{"compound": "V₁₂AlSn₃", "space_group": "Fm3̄", "method": "optB88-vdW", "remark": "doubtful: it includes the strain energy of another functional's geometry", "energy of mixing from V3Sn and V3Al in the Pm-3n structure [meV/atom]": -12.93}
{"compound": "PtS2 on MoSSe", "method": "r²SCAN+rVV10", "binding energy [meV/Å²]": 16.3, "spacing [Å]": 3.43, "interface dipole [eV]": 0.0982}
{"compound": "HgCrCl3", "space_group": "R-3", "method": "r²SCAN+U+rVV10", "states at the Fermi level [per eV per atom]": 0.16}
{"compound": "GaSn₂", "space_group": "R3̄m", "method": "r2SCAN meta-GGA", "unscreened plasma energy of free electrons [eV]": 9.72, "lowest plasmon [eV]": 13.74, "plasmonic quality −ε1/ε2 at 633 nm": 0.99, "sunlight absorbed by an opaque piece [%]": 16, "daylight through a 10 nm film [%]": 8, "width of hyperbolic range [eV]": 0.00}
{"compound": "NaPO₃NH₃", "space_group": "P6₃", "system": "N(O) defect", "method": "HSE06 hybrid DFT", "transition level above valence band (+1/0) [eV]": 1.48, "transition level below conduction band (+1/0) [eV]": 5.58, "transition level above valence band (0/-1) [eV]": 2.19, "transition level below conduction band (0/-1) [eV]": 4.88}
{"compound": "C₁₃H₉FO₃", "space_group": "P1̄", "method": "r²SCAN+rVV10", "field gradient Vzz (F) [×10²¹ V/m²]": 27.3, "field gradient's asymmetry (F)": 0.15}
{"compound": "Zn₂TeSe", "space_group": "I4̄2d", "system": "(001) surface, outermost layer half a layer of Zn, subsurface TeSe", "method": "r²SCAN+rVV10", "tensile surface stress averaged over directions [N/m]": 0.0}
{"compound": "ZrHf₂Ru₃", "space_group": "P4/mmm", "system": "cell parameters taken from ZrTi₂Ru₃", "method": "HSE12s", "calculated band gap [eV]": 0.00}
{"compound": "BeCdGe2P4", "space_group": "I-4", "system": "electrons", "method": "HSE06 + SOC", "highest power factor over relaxation time (with a coefficient of at least 100 microvolt per K, 300 K) [×10¹⁰ W/(m K² s)]": 8.3}
{"compound": "Sc3Co8Sn", "space_group": "P3m1", "method": "r2SCAN meta-GGA", "log moment slope with log volume": 0.77}
{"compound": "Y5Ge3 on Ge(111)", "method": "r²SCAN with HSE06 band edges", "electron barrier [eV]": 0.52, "hole barrier [eV]": 0.13}
{"compound": "TlCl₂", "space_group": "I4₁/a", "system": "n-type carriers", "method": "HSE06 + SOC", "Seebeck coefficient at 600 K (doping 1e+18 per cm³) [μV/K]": -705, "Seebeck coefficient at 600 K (doping 1e+19 per cm³) [μV/K]": -507, "Seebeck coefficient at 600 K (doping 1e+20 per cm³) [μV/K]": -309, "Seebeck coefficient at 600 K (doping 1e+21 per cm³) [μV/K]": -116}
{"compound": "La5Ru2", "space_group": "C2/c", "method": "r2SCAN meta-GGA", "plasma frequency [eV]": 1.95, "rms Fermi velocity [×10⁵ m/s]": 2.15, "resistivity times mean free path [×10⁻¹⁶ Ω m²]": 30.2, "lowest plasma frequency [eV]": 1.77, "highest plasma frequency [eV]": 2.22, "resistivity times mean free path along best axis [×10⁻¹⁶ Ω m²]": 25.1}
{"compound": "cotunnite HfO₂", "system": "Nb(Hf) defect", "method": "r²SCAN with HSE06 band edges", "remark": "further charges may be stable", "zero phonon line (hole capture at charge 0) [eV]": 3.68, "relaxation energy (hole capture at charge 0) [eV]": 0.94, "mean phonon energy (hole capture at charge 0) [meV]": 61, "lower bound on the Huang Rhys factor (hole capture at charge 0)": 15.4, "classical barrier to nonradiative capture (hole capture at charge 0) [eV]": 2.01, "emission peak if radiative (hole capture at charge 0) [eV]": 2.74}
{"compound": "HfNi2Si2", "space_group": "I4/mmm", "system": "Li substituting for Si, 25% Li", "method": "r²SCAN+rVV10", "density of states within about 0.4 eV of the Fermi level [states/eV per atom]": 0.605}
{"compound": "NaIn₂BiI₆", "space_group": "R3", "method": "HISS", "calculated band gap [eV]": 2.79}
{"compound": "Ag₂ZnSnS₄", "space_group": "I4̄", "method": "r²SCAN + SOC", "valence spin splitting [meV]": 2, "valence spin splitting coefficient α [eV Å]": 0.09, "conduction spin splitting [meV]": 0.00, "conduction spin splitting coefficient α [eV Å]": 0.05}
{"compound": "Y₄HfP₅", "space_group": "I4/mmm", "method": "r2SCAN meta-GGA", "remark": "metallic, and in good metals electrons carry most of the heat", "bulk over shear modulus": 1.40, "longitudinal sound speed [km/s]": 6.08, "transverse sound speed [km/s]": 3.68, "mean sound speed [km/s]": 4.06, "Debye temperature [K]": 434, "minimum lattice thermal conductivity [W/(m K)]": 0.96}
{"compound": "Ca₂RhIrO₆", "space_group": "C2/m", "system": "double counting: fixed, bands: r2scan, kelvin: 600", "method": "r²SCAN+DMFT at 600 K with a fixed double counting", "magnetic ions' share of the states at the poorer edge of the gap by DMFT, taken as 0 if there is no gap or a wide band sets it [%]": 0.00}
{"compound": "Ba2IrNbO6", "space_group": "Fm-3m", "method": "r2SCAN meta-GGA", "rms displacement along one axis at 298 K (Ba) [Å]": 0.073, "rms displacement along one axis at 298 K (Ir) [Å]": 0.046, "rms displacement along one axis at 298 K (Nb) [Å]": 0.053, "rms displacement along one axis at 298 K (O) [Å]": 0.077}
{"compound": "RbAgPtCl₆", "space_group": "P312", "method": "r²SCAN+rVV10 shifted to the HSE06 gap", "refractive index at long wavelengths": 1.87, "electronic permittivity": 3.48, "refractive index at 589 nm": 1.95, "birefringence at long wavelengths": 0.062, "birefringence at 589 nm": 0.102, "onset of direct absorption at 1 per μm [eV]": 2.73}
{"compound": "Si", "system": "Ge(Si)–Te(Si) center", "method": "HSE06 hybrid DFT", "net spin moment (charge +2) [μB]": 0, "net spin moment (charge +1) [μB]": 1, "net spin moment (charge 0) [μB]": 0}
{"compound": "Ba₂Bi₃", "space_group": "Immm", "method": "r²SCAN+rVV10", "mean phonon frequency (Ba) [cm-1]": 76, "mean phonon frequency (Bi) [cm-1]": 59}
{"compound": "CsTl₂F₇", "space_group": "Cmmm", "method": "r2SCAN meta-GGA", "field gradient Vzz (Cs) [×10²¹ V/m²]": 7.26, "field gradient's asymmetry (Cs)": 1, "quadrupole coupling size (Cs) [MHz]": 0.602, "highest NQR line (Cs) [MHz]": 0.115, "field gradient Vzz (Tl) [×10²¹ V/m²]": -8.94, "field gradient's asymmetry (Tl)": 0.72}
{"compound": "WRh₆Zn₅", "space_group": "Cmmm", "method": "r2SCAN meta-GGA", "field gradient Vzz (W) [×10²¹ V/m²]": -1.36, "field gradient's asymmetry (W)": 0.72}
{"compound": "Na₂TlCrCl₈", "space_group": "P2/m", "method": "r²SCAN+U+rVV10", "hole mass (normal to the ab plane) [m_e]": 2.3, "hole mass (along a) [m_e]": 16}
{"compound": "pyrite-type SiN₂", "system": "under biaxial strain of +2.4% in the (001) plane", "method": "HSE06 hybrid DFT", "calculated band gap [eV]": 6.54}
{"compound": "NiAg7", "space_group": "Fm-3m", "method": "PET-OMat-S (machine-learned potential)", "energy of formation [eV per atom]": 0.09}
{"compound": "BaRuIrSi₂", "space_group": "I4̄m2", "method": "r2SCAN meta-GGA", "resistivity times mean free path along worst axis [×10⁻¹⁶ Ω m²]": 29.5}
{"compound": "Ba₅OSe₄", "space_group": "I4", "method": "r²SCAN+rVV10", "highest phonon frequency [cm-1]": 316, "highest longitudinal phonon frequency at gamma [cm-1]": 301, "mean phonon frequency [cm-1]": 107, "Debye temperature of the mean phonon frequency [K]": 206, "widest phonon gap [cm-1]": 42, "zero point energy [meV/atom]": 19.9}
{"compound": "spinel CdIn₂O₄", "space_group": "Fd3̄m", "method": "G0W0@r²SCAN (with r²SCAN's spin-orbit coupling added)", "calculated least direct gap by G0W0 with spin-orbit coupling [eV]": 2.91, "calculated excess of the least direct gap over the band gap by G0W0 with spin-orbit coupling [eV]": 0.08}
{"compound": "Ac₃PN₅", "space_group": "I4/mcm", "method": "r2SCAN meta-GGA", "mean Bader basin volume (Ac) [Å³]": 21.1, "mean Bader basin volume (P) [Å³]": 3.7, "mean Bader basin volume (N) [Å³]": 15.2}